Simulation summary

strontium gallium niobium oxide Sr2GaNbO6 (I4/m) | r2SCAN | average LO phonon energy: 74 meV
LiHfIrSi (F-43m) | r²SCAN with spin–orbit coupling | SOC-induced valence-band spin splitting: 50 meV | valence-band linear Rashba/Dresselhaus spin-splitting coefficient: 0.34 eV Å | SOC-induced conduction-band spin splitting: 0.00 meV | CB spin-splitting coefficient α: 0.16 eV Å
cesium neptunium bromide Cs3Np2Br9 (R-3c) | r²SCAN+U | energy above the convex hull: 14 meV atom⁻¹ | ρ: 4.76 g/cc
CaGa2As2 (P63/mmc), (10-10) surface, ending in Ga (out of GaAs) over As (out of GaAs) and Ca | r2SCAN | surface energy: 0.7 J m⁻²
calcium lanthanum copper oxide Ca5La3Cu8O16 (P4/mmm) | r2SCAN | compression modulus: 139 GPa
Pd3Au2Sn2 (R-3m) | r2SCAN | electric field gradient Vzz at Sn: 15.4 ×10²¹ V/m² | η of the EFG at Sn: 0.00
Ti-Zn-Bi compound Ti5ZnBi2 (I4/mcm) | r2SCAN | magnetic moment per atom: 0.0 μB per atom
Y3AgGeS7 (P63) | r2SCAN | volume per atom: 21 Å³/atom
Ca-Cu-Sn compound CaCu4Sn2 (I4/mcm) | r2SCAN (remark: metallic, and in good metals electrons carry most of the heat) | Pugh's ratio B/G: 2.73 | longitudinal wave velocity: 4.35 km/s | transverse acoustic velocity: 2.16 km/s | average sound velocity: 2.42 km/s | θD: 276 K | glass limit of κ_lat: 0.71 W/(m·K)
La-Pd-Zn-Al compound La2PdZn4Al3 (P-4m2) | r2SCAN | calculated band gap: 0.0 eV
Al4Ga2P3As3 (Pmm2) | revTPSS (remark: doubtful) | electron band mass: 0.32 m_0
bismuth gallium oxide BiGaO3 (R3c) | r2SCAN | ∂Eg/∂p: -12.8 meV/GPa | calculated ∂Eg/∂(ln V): 1.44 eV | calculated direct-gap volume deformation potential aV: 1.21 eV | K: 113 GPa
V-Al compound V4Al3 (I4/mmm) | r²SCAN+rVV10 | density of states within about 0.2 eV of the Fermi energy: 0.538 states/eV per atom
BaCaAsI (R3m) | r²SCAN+rVV10 | calculated minimum direct band gap: 1.72 eV | calculated E_gap with SO coupling: 1.50 eV
La-In-Ga-Al compound La2InGa4Al3 (P-4m2) | r2SCAN | mean Bader atomic volume of lanthanum: 24.0 Å³ | mean Bader atomic volume of indium: 23.6 Å³ | mean Bader atomic volume of gallium: 25.7 Å³ | mean Bader atomic volume of aluminum: 13.6 Å³
Ta4WN5 (P-6m2) | SevenNet-l3i5 (machine-learned potential) | wavenumber of the lowest-lying optical phonon at the Brillouin zone centre (negative if imaginary): 63.08 1/cm
ordered Ba0.2Ca0.8Te (C2/m), (001) biaxial strain, ε = -3% | r2SCAN | calculated band gap: 1.7 eV
IrPt2Al3 (P4/mmm) | r2SCAN | partial DOS of Ir 5d states at EF per eV and Ir atom: 0.21 | partial DOS of Pt 5d states at EF per eV and Pt atom: 0.36 | partial DOS of Al 3p states at EF per eV and Al atom: 0.20
Ag2SO3 (P21/c), small hole polaron | r2SCAN | polaron self-trapping energy: 0.26 eV | energy level above the valence band maximum: 0.96 eV | distortion energy E_dist: 0.70 eV | hopping barrier: 0.20 eV
AlPSeS3 (P1) | r2SCAN | elastic stiffness C11: 50.2 GPa | elastic stiffness C12: 2.2 GPa | elastic stiffness C13: 24.9 GPa | elastic stiffness C22: 44.0 GPa | elastic stiffness C23: 24.0 GPa | elastic stiffness C33: 44.1 GPa
Mg-Pd-In-Ga compound Mg2Pd2InGa (Pmc21) | r2SCAN | enthalpy of formation: -0.5 eV per atom
silver fluoride AgF3 (C2/c), Vac_F center | the study of a defect (r²SCAN, against HSE06's band edges) | mid-gap defect formation energy in the most favourable chemical-potential limit: 0.93 eV
KInSTe (Cc) | sX-LDA | calculated min. direct gap: 2.154 eV
TiGeO4 (I-4m2), (001) biaxial strain, ε = +2.4% | r2SCAN (remark: doubtful) | electron band mass: 1.10 m_0
lead cadmium bromide Pb2CdBr6 (P-3) | r²SCAN+rVV10 | energy above the convex hull: 28 meV atom⁻¹ | cohesive energy of the solid: 2.85 eV per atom | ρ: 5.94 g/cc | SOC-corrected formation energy: -0.961 eV per atom
potassium thallium rhenium oxide KTlRe2O8 (Pmn21) | r2SCAN | enthalpy of formation: -1.8 eV per atom
potassium promethium yttrium selenide K3Pm2YSe6 (C2/m) | r²SCAN+rVV10 (remark: 4f levels left out) | energy above the convex hull: 2 meV atom⁻¹ | ρ: 4.54 g/cc
sodium strontium thorium sulfide Na2Sr3ThS6 (C2/m) | r²SCAN with spin–orbit coupling | spin-orbit splitting energy Δ0 of the valence band: 0.11 eV | SOC-induced valence-band spin splitting: 0.00 meV | valence-band linear Rashba/Dresselhaus spin-splitting coefficient: 0.00 eV Å | SOC-induced conduction-band spin splitting: 0.00 meV | CB spin-splitting coefficient α: 0.00 eV Å
Y3FeAl3Ge2 (P-62m) | r²SCAN with spin–orbit coupling | orbital contribution to the Fe magnetic moment with spins oriented along the c axis: 0.056 Bohr magnetons | orbital contribution to the Fe magnetic moment with spins oriented along the a axis: 0.040 Bohr magnetons
Ca3RhC3N3 (P63/m), 300 K | r2SCAN | force from third-order IFCs as % of that from second-order IFCs at classical thermal displacements: 18
calcium tungsten oxide Ca2WO5 (C2) | r2SCAN (remark: without LO-TO splitting) | ω_max(Γ): 835 1/cm
Sr4InSnN2 (Amm2) | r²SCAN+rVV10 | elastic stiffness C11: 97.1 GPa | elastic stiffness C12: 23.9 GPa | elastic stiffness C13: 29.8 GPa | elastic stiffness C22: 85.0 GPa | elastic stiffness C23: 23.2 GPa | elastic stiffness C33: 72.7 GPa